* Ca2PdGa3Al4 (P-4m2): DFT-r2SCAN Ca-3d N(E_F) per eV per Ca atom 0.27, Pd-4d N(E_F) per eV per Pd atom 0.20, Ga-4s N(E_F) per eV per Ga atom 0.020, Ga-4p N(E_F) per eV per Ga atom 0.23, Al-3p N(E_F) per eV per Al atom 0.22
* Ca2CuIn6Sn2 (P4/mmm): DFT-r2SCAN Ca-3d N(E_F) per eV per Ca atom 0.37, Cu-3d N(E_F) per eV per Cu atom 0.11, In-5s N(E_F) per eV per In atom 0.11, In-5p N(E_F) per eV per In atom 0.39, Sn-5s N(E_F) per eV per Sn atom 0.13, Sn-5p N(E_F) per eV per Sn atom 0.37
* La2NiPdN (P4/mmm): DFT-r2SCAN La-5d N(E_F) per eV per La atom 0.67, La-4f N(E_F) per eV per La atom 0.090, Ni-3d N(E_F) per eV per Ni atom 0.79, Pd-4d N(E_F) per eV per Pd atom 0.11, N-2p N(E_F) per eV per N atom 0.24
* AgGa4 (Imma): DFT-r2SCAN Ag-4d N(E_F) per eV per Ag atom 0.075, Ga-4s N(E_F) per eV per Ga atom 0.13, Ga-4p N(E_F) per eV per Ga atom 0.27